Computed values

We ran MS1 on Cr8Al3B (#89) and found that its unit cell volume is 142.3 Å³ and its number of atoms in the cell is 12.